First-principles data

Compound & Symmetry & Functional & Calcium electric field gradient (Vzz) [×10²¹ V/m²] & Ca quadrupolar asymmetry parameter ηQ & Magnitude of the Ca quadrupole coupling constant [MHz] & Highest zero-field quadrupole resonance frequency of the Ca nuclei [MHz] & Hafnium electric field gradient (Vzz) [×10²¹ V/m²] & Hf quadrupolar asymmetry parameter ηQ \\
\hline
Ca3HfTa3N8 & R-3m, rhombohedral & r2SCAN & -3.05 & 0.27 & 3.00 & 0.639 & 7.43 & 0.00 \\